Computed values

Au2 Cd1 S1 Se1 Sn1 Te2 in Cm, No. 8 was studied in DFT-r2SCAN, where its volume of the unit cell (Z = 2) equals 465.7 Å³ and its volume per atom equals 29.11 Å³.
Within DFT-r2SCAN, Ru1 Sc3 Si3 in Pnma, No. 62 is found to have a unit cell volume of 479.1 Å³ and a number of formula units Z of 4.
O5 Sb1 Ta1 in P2/m, No. 10 was studied in MACE-MPA-0 (machine-learned potential), where its volume of the conventional unit cell equals 178.1 Å³, its number of atoms in the cell equals 14 and its volume per atom equals 12.72 Å³.
InGaS2 in P-6m2 was studied in PBE+D3(BJ), where its unit cell volume equals 190.6 Å³ and its number of formula units Z equals 2.
Co1 Fe1 Ta1 in Imma, No. 74 was studied in DFT-r2SCAN, where its cell volume (Z = 4) equals 156.7 Å³ and its volume per atom equals 13.06 Å³.
Ag1 Mg4 Zr1 in P4/mmm, No. 123 was studied in DFT-HSE06, where its unit-cell volume (6 atoms) equals 124.9 Å³.
Within DFT-PBEsol, Co4 Fe1 Ni12 Pt1 in P-1, No. 2 is found to have a unit cell volume (Z = 1) of 193.4 Å³ and a volume per atom of 10.74 Å³.
Within SCAN, ZrNi2Al in Fm-3m is found to have a volume of the unit cell of 222.6 Å³ and a number of atoms in the cell of 16.
Within DFT-r2SCAN, Ni1 O6 Sr2 Ta1 in I4/m, No. 87 is found to have a conventional cell volume of 240.0 Å³ and a number of atoms in the cell of 20.
Within SevenNet-0 (machine-learned potential), C1 Ge1 O16 Si6 in P-4, No. 81 is found to have a unit-cell volume (Z = 1) of 337.1 Å³.
ZnN6 in C2 was studied in DFT-PBEsol, where its volume of the conventional unit cell (Z = 4) equals 395.8 Å³.
IrIn2BiO8 in Cmmm was studied in DFT-PBEsol, where its volume of the conventional unit cell equals 306.7 Å³ and its number of formula units Z equals 2.
TiNiGe2 in Pmn21 was studied in PET-OMat-S (machine-learned potential), where its cell volume equals 119.6 Å³, its number of formula units Z equals 2 and its volume per atom equals 14.95 Å³.
In1 Pb1 Sb2 in R-3m, No. 166 was studied in DFT-r2SCAN, where its volume of the unit cell (hexagonal axes) equals 358.2 Å³, its number of atoms in the cell equals 12 and its volume per atom equals 29.85 Å³.
Nb1 Si4 W1 in F222, No. 22 was studied in PET-OMat-S (machine-learned potential), where its volume of the conventional unit cell (24 atoms) equals 342.0 Å³ and its volume per atom equals 14.25 Å³.
Al1 Co6 in R-3, No. 148 was studied in PET-OMat-S (machine-learned potential), where its unit cell volume (hexagonal axes, Z = 3) equals 236.9 Å³.
Within r²SCANh, Ga2 Si1 Te1 in I-42d, No. 122 is found to have a unit cell volume (Z = 4) of 410.7 Å³.
Within BEEF-vdW, La2GeSi in Amm2 is found to have a cell volume V of 212.2 Å³ and a number of formula units Z of 2.
Fe6 Ir1 Pt1 Ti8 in I4/mmm, No. 139 was studied in r²SCAN+rVV10, where its unit cell volume (Z = 2) equals 422.8 Å³ and its volume per atom equals 13.21 Å³.
Ge1 Ni2 Si1 in Pmn21, No. 31 was studied in MACE-MPA-0 (machine-learned potential), where its volume of the unit cell equals 102.8 Å³, its number of atoms in the cell equals 8 and its volume per atom equals 12.85 Å³.
Within DFT-PBEsol, Rh5 V4 in I4/mmm, No. 139 is found to have a volume of the unit cell of 240.0 Å³ and a number of atoms in the cell of 18.
C3 Ge2 Si4 Sn1 in Cm, No. 8 was studied in PET-MAD-S 1.6 (machine-learned potential), where its unit-cell volume (Z = 2) equals 300.1 Å³.
Within DFT-r2SCAN, NbCo2Pt in I4/mmm is found to have a cell volume of 111.0 Å³ and a number of atoms in the cell of 8.
Within WC, C3 Mo1 Zr2 in P3m1, No. 156 is found to have a unit cell volume of 88.38 Å³ and a number of atoms in the cell of 6.